Formula & Space group & Method & Unit cell volume (Z = 4) [Å³] \\
\hline
ZrTaGeSn & P3m1 & OFR2 & 332.3 \\